Simulation summary

Within GGA-PBEsol, Pd<sub>2</sub>PtAl (#123) (remark: without LO-TO splitting) is found to have a maximum zone-center phonon frequency (no LO-TO splitting) of 337 cm⁻¹.
Within r²SCAN, Na<sub>3</sub>Ag<sub>3</sub>ZnF<sub>8</sub> (#166) is found to have a volume per atom of 14.0 A^3/atom.